Calculations on Zn$_{2}$Na$_{2}$KF$_{7}$ (I4/mmm, tetragonal) with r²SCAN yield an in-plane (ab) electron effective mass of 0.51 m₀ and an electron m* (∥ c) of 0.54 m₀. With r²SCAN, we obtain for Ni2BiS (I-42d) a S 3p orbital occupancy per atom of 4.6 and a centre of gravity of the occupied S 3p states with respect to the Fermi energy of -5.71 eV. Calculations on Mg2InIrO6 (R3) with HSE06 yield a high-frequency dielectric constant of 5.23, a n of 2.29, a birefringence Δn of 0.021, a sub-gap reflectivity R of 0.153 and an electronic polarizability of 15.4 Å³ per formula unit. With r²SCAN, we obtain for Co$_{2}$Ag$_{2}$Ru$_{3}$ (C2/m, monoclinic) a net spin moment of 0.70 Bohr magnetons per atom. Calculations on ZnBaAs$_{2}$ (I4/mmm, tetragonal) with r²SCAN+rVV10 yield an electric field gradient V$_{zz}$ at Ba of -3.98 ×10²¹ V/m², an asymmetry parameter η of the Ba EFG tensor of 0.00, a magnitude of C$_{Q}$(Ba) of 22.7 MHz, a frequency of the uppermost Ba NQR line of 11.4 MHz, an electric field gradient V$_{zz}$ at Zn of -0.91 ×10²¹ V/m² and an asymmetry parameter η of the Zn EFG tensor of 0.00. Calculations on Sn$_{2}$ScY$_{3}$ (Ibam, orthorhombic) with r²SCAN yield an electronic density of states at the Fermi level N(E$_{F}$) of 0.62 per eV per atom. With r²SCAN, we obtain for Zn$_{13}$Sr (Fm$\bar{3}$c, cubic) a 400–700 nm absorption cross section per volume of a sphere in water in the small-particle limit of 7.7 μm²/μm³ and a 700–1350 nm absorption cross section per volume of a sphere in water in the small-particle limit of 2.4 μm²/μm³. Calculations on CsCe2CuSeS3 (Cmcm) with r²SCAN+rVV10 yield a net spin moment of 0.00 Bohr magnetons per atom. Calculations on BaCr4Sb2O12 (I4/m) with r²SCAN+U yield a Ba 5p orbital occupancy per atom of 5.9, a barycentre of the filled part of the Ba 5p band referenced to the valence band edge E$_{v}$ of -11.82 eV, a Cr 3d orbital occupancy per atom of 4.1, a barycentre of the filled part of the Cr 3d band referenced to the valence band edge E$_{v}$ of -2.09 eV, a Sb 5s orbital occupancy per atom of 0.7 and a barycentre of the filled part of the Sb 5s band referenced to the valence band edge E$_{v}$ of -8.57 eV. With r²SCAN, we obtain for the (001) surface plane of LSO (lutetium orthosilicate) (outermost layer Lu, subsurface O) a calculated band gap energy at the crystal face of 3.61 eV. With r²SCAN, we obtain for Zn$_{2}$RuMn (I4/mmm, tetragonal) a NN Mn–Ru separation of 2.68 Å and a distance between nearest zinc atoms of 2.68 Å. With r²SCAN with HSE06 band edges, we obtain for F on S's site in AgBi2InS5 (Cmc21) (site 4a at 0 0.43 0.93) a zero-phonon line (ZPL) for hole capture at q = 0 of 1.33 eV, a lattice relaxation energy for hole capture by the 0 charge state of 0.65 eV, an average phonon energy for hole capture in charge state 0 of 14 meV, a lower-bound Huang-Rhys factor for capture of a hole by the defect with charge 0 of 45.4, a classical energy barrier for hole capture by multiphonon emission at charge 0 of 0.18 eV and a vertical emission energy for radiative hole capture by the 0 state of 0.68 eV. With HSE06, we obtain for NiLiBr$_{4}$ (P2$_{1}$/c, monoclinic) a calculated smallest direct gap of 0.69 eV. With r²SCAN, we obtain for Pd5Sn7 (I4mm) a DOS at the Fermi level (SOC included) of 0.32 per eV per atom. Calculations on Al$_{2}$NiTc$_{2}$Cr$_{4}$B$_{6}$ (Cmmm, orthorhombic) with r²SCAN yield a bulk modulus B of 240 GPa. Calculations on C12H8Cl5NO (P-1) with r²SCAN+rVV10 yield a density-of-states mass of conduction electrons of 7.7 m₀, a N$_{c}$ at 300 K of 5.4e+20 cm^-3, a gap to the next-higher conduction band of 0.01 eV, an effective mass of a hole (m*$_{h}$) of 6.4 m₀, a hole density-of-states effective mass of 5.7 m₀ and a VB effective density of states at 300 K of 3.4e+20 cm^-3. With HSE06 + spin-orbit coupling, we obtain for electrons in elpasolite GaKRb$_{2}$F$_{6}$ a Seebeck coefficient (1e+18 cm⁻³ doping, 600 K) of -494 μV/K, a Seebeck coefficient (1e+19 cm⁻³ doping, 600 K) of -299 μV/K and a Seebeck coefficient (1e+20 cm⁻³ doping, 600 K) of -124 μV/K. Calculations on CuC3NH4I (P-1) with r²SCAN+rVV10 yield a calculated bandgap of 1.12 eV. Calculations on Sr2CaUO6 (P21/c) with r²SCAN shifted to the HSE06 gap + spin-orbit coupling yield an optical absorption edge at 1 μm⁻¹ (direct transitions only) of 4.01 eV, a calculated absorption onset relative to the band gap of 0.17 eV, an optical absorption edge at 10 μm⁻¹ (direct transitions only) of 5.52 eV, a direct optical absorption coefficient α at λ = 589 nm of 0.00 per μm and an ideal solar cell efficiency for a 0.5 μm thick absorber with direct absorption only of 0.0 %. Calculations on Bi$_{3}$Sr$_{2}$BaNa$_{3}$ (Amm2, orthorhombic) with r²SCAN+rVV10 yield an E_above_hull of 1 meV/atom, a cohesive energy E$_{c}$ of 2.84 eV per atom, a mass per unit volume of 5.46 g/cm3 and a formation enthalpy with spin-orbit coupling of -0.917 eV per atom. With WC, we obtain for chromium dioxide (Fm$\bar{3}$m, cubic) (on the lattice of WO2) a frequency of the lowest Γ-point optical mode (negative values denote imaginary frequencies) of 244.1 cm⁻¹. With r²SCAN, we obtain for In$_{4}$CoY (Pmma, orthorhombic) an electric field gradient V$_{zz}$ at Y of 5.58 ×10²¹ V/m², an asymmetry parameter η of the Y EFG tensor of 0.63, an electric field gradient V$_{zz}$ at Co of -1.72 ×10²¹ V/m², an asymmetry parameter η of the Co EFG tensor of 0.29, a magnitude of C$_{Q}$(Co) of 17.5 MHz and a frequency of the uppermost Co NQR line of 3.72 MHz. With r²SCAN+rVV10, we obtain for ZrSe$_{2}$/Sb$_{2}$Te$_{3}$ bilayer an adhesion energy of 14.9 meV/Å^2, a vertical distance between the layers of 3.47 Å and an interface dipole potential step of 0.209 eV. With HSE06, we obtain for AgMgPO$_{4}$·H$_{2}$O (Pc, monoclinic) a net spin moment of 0.00 Bohr magnetons per atom. With LDA, we obtain for AlMoSb (I4mm, tetragonal) a volume of 16.5 Å^3/atom. With r²SCAN, we obtain for the N$_\text{O}$–Ga$_\text{Sn}$ center in rutile stannic oxide (remark: Ga_Sn–N_O(+3) has rearranged away from the named sites) a (3+/1-) defect level above the top of the valence band of 0.72 eV. With r²SCAN + spin-orbit coupling, we obtain for VRbBrCl$_{4}$ (C2/m, monoclinic) a V orbital moment for magnetization along the b axis of -0.005 Bohr magnetons, a Br orbital moment for magnetization along the b axis of 0.002 Bohr magnetons, a μ$_{orb}$ of V (spins ∥ [0.44 0 1]) of -0.015 Bohr magnetons and a μ$_{orb}$ of Br (spins ∥ [0.44 0 1]) of 0.003 Bohr magnetons. With r²SCAN, we obtain for LaY2Au3 (Cmmm) a volume of 24.3 Å^3/atom. With r²SCAN, we obtain for TlMoTi$_{2}$ (P4/mmm, tetragonal) a bulk modulus B of 136 GPa. Calculations on Y on In2AsP(001) with r²SCAN with HSE06 band edges (remark: this method failed a lab check: a barrier's change between two contacts on one III–V crystal; this method failed a lab check: a barrier's change between two nitrides or other such compounds on Si or Ge) yield an n-type Schottky barrier of -0.41 eV and a p-type Schottky barrier of 1.16 eV. With r²SCAN, we obtain for Ba3SrRhO6 (R-3c) an average Ba Bader charge of 1.53 e, an average Sr Bader charge of 1.52 e, an average Rh Bader charge of 1.46 e and an average O Bader charge of -1.27 e. With r²SCAN, we obtain for AlCuRhZr (F$\bar{4}$3m, cubic) a CIELAB lightness L* of 72, a CIELAB a* of -4, a yellowness (b*) of -6 and a CIELAB chroma C* of 7.